Calculations on the (001) face of Ca1 O2 Sr1 (space group I41/amd, no. 141) (O termination above SrCa, from the bulk band edges) with r²SCAN yield a surface electron affinity of 0.1 eV. With r²SCAN, we obtain for Ga2 Pt9 Sn1 (space group P4/mmm, no. 123) a nearest neighbours (Pt–Ga) of 2.75 Å, a nearest neighbours (Pt–Pt) of 2.75 Å and a nearest neighbours (Pt–Sn) of 2.79 Å. With r2SCAN+rVV10, we obtain for LaI (space group P63/mmc) a cohesive energy of 4.13 eV/atom and a density of 6.73 g/cm³. With r2SCAN+rVV10, we obtain for C11H18EuI2N4O3 (space group P-1, no. 2) a nearest neighbours (H–O) of 0.98 Å, a nearest neighbours (H–C) of 1.08 Å, a nearest neighbours (N–C) of 1.33 Å, a nearest neighbours (H–I) of 2.43 Å and a nearest neighbours (Eu–O) of 2.47 Å. Calculations on CaCrC (space group P4/nmm) with r2SCAN+rVV10 yield a nearest neighbours (Cr–C) of 2.06 Å and a nearest neighbours (Ca–C) of 2.73 Å. Calculations on cubic Tl2PtCl6(110) with a tetragonal TiAl3(001) overlayer with r2SCAN+rVV10 yield a shortest distance across of 2.25 Å and an interface dipole of -1.14 eV. With r²SCAN, we obtain for Ce2 Co3 Ge5 (space group Ibam, no. 72) a resistivity times mean free path along worst axis of 51.4 ×10⁻¹⁶ Ω m² and a spin polarisation of current of -63 %. Calculations on Au1 C1 Zr2 (space group Cmcm, no. 63) with r²SCAN yield an electrons per atom (filled shells, Zr 4d) of 2.9, a band centre from the Fermi level (filled shells, Zr 4d) of -2.56 eV, an electrons per atom (filled shells, Au 5d) of 9.6, a band centre from the Fermi level (filled shells, Au 5d) of -4.85 eV, an electrons per atom (filled shells, C 2p) of 3.3 and a band centre from the Fermi level (filled shells, C 2p) of -3.06 eV.